LaAl3S6 [R3] by HSE => unit-cell volume (hexagonal axes, 30 atoms) 579.8 Å³
GaSc4C2Sb [P-6m2, #187] by MACE-MPA-0 (machine-learned potential) => volume of the unit cell 141.8 Å³, number of formula units Z 1, volume per atom 17.73 Å³
PbBaO3 [C2/m, #12] by MACE-MPA-0+D3(BJ) (machine-learned potential) => volume of the unit cell 357.8 Å³, number of atoms in the cell 20
Al2InYO6 [R32, #155] by GGA-PBE => cell volume (hexagonal axes, Z = 3) 310.5 Å³, volume per atom 10.35 Å³
Rb2SnBr5Cl [Cm] by vdW-DF3-opt2 => cell volume (18 atoms) 580.1 Å³
Sr2YFeO6 [Fm-3m] by MACE-MPA-0+D3(BJ) (machine-learned potential) => unit cell volume 533.6 Å³, number of atoms in the cell 40
NbTiHf [P-3m1, #164] by r²SCAN => volume of the conventional unit cell 115.1 Å³, number of atoms in the cell 6, volume per atom 19.18 Å³
NiSr3N2O [P4/mmm, #123] by GGA-PBEsol => cell volume V 122.5 Å³, number of atoms in the cell 7
ZnCu2SiSe4 [I-42m, #121] by r2SCAN+rVV10 => volume of the unit cell 333.4 Å³, number of atoms in the cell 16
In2Ga2PSb3 [R3m, #160] by GGA-PBEsol => unit cell volume (hexagonal axes, 24 atoms) 705.1 Å³
Ge2MoN4 [Imma, #74] by r²SCAN => conventional cell volume (28 atoms) 295.1 Å³, volume per atom 10.54 Å³
Zr6TeSe5 [P-62m, #189] by GGA-PBEsol => unit cell volume (Z = 1) 239.2 Å³, volume per atom 19.93 Å³
Ba2SiO4 [Fddd, #70] by r2SCANh => unit cell volume (Z = 8) 974.0 Å³
Ga3SrGe [I4mm, #107] by r2SCAN+rVV10 => unit cell volume 211.8 Å³, number of atoms in the cell 10
FeCu2Al4 [I4/mmm] by GGA-PBEsol => unit cell volume 191.3 Å³, number of atoms in the cell 14, volume per atom 13.66 Å³
GaInTe2 [I4/mcm, #140] by GGA-PBEsol => unit-cell volume 455.4 Å³, number of atoms in the cell 16, volume per atom 28.46 Å³